| Crystal | Symmetry | System | Method | Remark | Result | lab value |
|---|---|---|---|---|---|---|
| barium hafnium oxide (Ba2HfO4) | I4/mmm, #139 | Al_Hf center | r²SCAN with HSE06 band edges | further charges may be stable | unpaired electron number in the q = 0 state 1; unpaired electron number in the q = -1 state 0.00 | - |
| holmium silver telluride (HoAgTe2) | P-42_1m, #113 | 300 K | r²SCAN+rVV10 | - | ω at 50% κph accumulation 23 cm^-1; ω at 90% κph accumulation 73 cm^-1 | - |
| Ba2YCu5S6 | C2/m | - | HSE06 + spin-orbit coupling | - | Seebeck coefficient S of the undoped material in its most conductive direction at 900 K -429 μV K⁻¹; Seebeck coefficient α without doping (second most conductive axis, T = 900 K) -727 μV K⁻¹; intrinsic thermopower along the third most conductive direction at 900 K 957 μV K⁻¹ | - |
| AgMn3(BO3)4 | R32, #155 | - | r²SCAN+U | - | DOS at the Fermi level 0.097 per eV per atom | - |
| Ca4MnO5 | I4/m | - | GW (G0W0 from r²SCAN) | - | calculated Eg 4.9 eV | - |
| bismuth magnesium oxide (Bi2MgO4) | C2/m, #12 | - | r²SCAN | without LO-TO splitting | top zone-centre optical mode 535 cm^-1 | - |
| intermetallic Sr2Zn5Sn | Cmcm, #63 | - | r²SCAN | - | bandgap calculated with spin–orbit coupling (SOC) 0.00 eV | - |
| ferroelectric orthorhombic HfO2 | - | As_Hf center | r²SCAN with HSE06 band edges | - | transition level (+1/-1) above Ev 2.39 eV; transition level (+1/-1) below Ec 3.69 eV | - |
| indium tin vanadium bromide (InSnVBr6) | P312, #149 | - | PBEsol+DMFT | - | largest lasting magnetic moment of any d shell in the paramagnetic regime 2.657 μB; maximum equal-time d-shell moment 2.874 μB | - |
| CsAuBr2Cl6 | P1, #1 | - | r²SCAN+rVV10 | - | average atomic basin volume of cesium from Bader analysis 38.0 Å3; average atomic basin volume of gold from Bader analysis 19.8 Å3; average atomic basin volume of bromine from Bader analysis 33.5 Å3; average atomic basin volume of chlorine from Bader analysis 29.7 Å3 | - |
| ZnSnAsP (011) surface | I2_12_12_1, #24 | half a layer of As termination above Zn, from the bulk band edges | HSE06 | - | conduction band minimum below the vacuum level 3.7 eV | - |
| cesium thallium bromide (Cs3TlBr4) | P2/c, #13 | - | r²SCAN+rVV10 | - | shortest Tl–Br bond length 3.36 Å; shortest Cs–Br bond length 3.51 Å | - |
| SbF3 | P6_3, #173 | under 4 GPa pressure | HSE06+D3 | - | density ρ 5.070 g/cm³; mean NN distance 1.998 Å; average distance from the Sb site to its 3 nearest neighbors 1.998 Å | SbF3 (Ama2) at ambient pressure: density = 4.38 g/cm³ |
| BaSrSi4O4N4 | P1, #1 | - | r²SCAN | - | incompressibility K 91.9 GPa | - |
| Y6AuS5 | C2/m | - | r²SCAN | - | ρλ product along the least favorable axis 41.8 ×10⁻¹⁶ Ω m² | - |
| lutetium zirconium oxide (Lu4Zr3O12) | P1, #1 | - | r²SCAN shifted to the HSE06 gap | - | threshold energy for direct absorption of 1 per micrometer 6.07 eV; calculated offset of the absorption onset above the band gap 0.11 eV; threshold energy for direct absorption of 10 per micrometer 6.14 eV; coefficient of direct absorption for 589 nm light 0.00 per μm; theoretical maximum power conversion efficiency of a 0.5 μm thick solar cell from direct absorption 0.0 % | - |